Ge in place of Si at the interface of C54-TiSi2(311) on Si(111), 1.3×10¹⁴ per cm²
functional: r²SCAN
remark: an idealized interface; this method failed its lab check
electron Schottky barrier height: 0.28 eV
SBH for holes: 0.50 eV